r2SCAN+U gives CoCrLi$_2$O$_4$ in P2/m a total magnetic moment per formula unit of 0.00 μB.
r2SCAN+rVV10 gives RbOH·4H2O in Imm2 a total magnetic moment per formula unit of 0.00 μB.
r2SCAN+U+rVV10 gives rubidium tetrachloroferrate(III) in R3 a total magnetic moment per formula unit of 0.00 μB.
r2SCAN+rVV10 predicts that F$_6$FeRu in P2$_1$/c has a total magnetic moment per formula unit of 0.00 μB.
r2SCAN+D4 gives GaGePt$_2$Se$_8$ in P2/m a total magnetic moment per formula unit of 0.00 μB.
BEEF-vdW predicts that MnNi$_4$ in I4/m has a total magnetic moment per formula unit of 5.68 μB.
r2SCAN+U+rVV10 gives Li5MnI8 in Cmmm a total magnetic moment per formula unit of 4.00 μB.
r2SCAN+rVV10 predicts that Ba2CeAlS5 in Cmc21 has a total magnetic moment per formula unit of 0.00 μB.
r²SCAN gives AgSbTe2 in Fd-3m a total magnetic moment per formula unit of 0.00 μB.
HSE06+D3 gives chalcopyrite BeSiAs2 in I-42d a total magnetic moment per formula unit of 0.00 μB.
r²SCAN gives AgCd2AlTe4 in I-42m a total magnetic moment per formula unit of 0.00 μB.
r²SCAN predicts that La4As3Te in Cmmm has a total magnetic moment per formula unit of 0.00 μB.
GGA-PBE predicts that SnIrSe in P21/c has a total magnetic moment per formula unit of 0.00 μB.
r2SCAN+rVV10 gives Ag$_2$CuO$_4$P in P2$_1$ (remark: the magnetic order is undecided) a total magnetic moment per formula unit of 0.86 μB.
r²SCAN predicts that NaLi2MoF6 in R-3 (remark: another spin order may be lower) has a total magnetic moment per formula unit of 3.0 μB.
GGA-PBEsol predicts that CoCu$_2$Ni$_2$ in R3m (remark: another spin order may be lower) has a total magnetic moment per formula unit of 2.22 μB.
r2SCAN+rVV10 gives lead sesquioxide in P2$_1$/c a total magnetic moment per formula unit of 0.00 μB.
r²SCAN predicts that potassium plumbate in Cmc2$_1$ has a total magnetic moment per formula unit of 0.00 μB.
HSE gives α-quartz-type iron phosphate a total magnetic moment per formula unit of 0.00 μB.
r2SCAN+U gives As$_2$FeK$_3$O$_6$ in P$\bar{3}$m1 a total magnetic moment per formula unit of 0.00 μB.
r²SCAN gives CNV$_6$ in P$\bar{1}$ a total magnetic moment per formula unit of 0.00 μB.
r2SCAN+rVV10 gives Cu3AsP in Cmcm a total magnetic moment per formula unit of 0.00 μB.
r²SCAN gives Sc2Rh3In in R-3m a total magnetic moment per formula unit of 0.00 μB.
r²SCAN gives Al$_4$Mo$_2$Tb in I4/mmm (remark: 4f moments left out) a total magnetic moment per formula unit of 0.00 μB.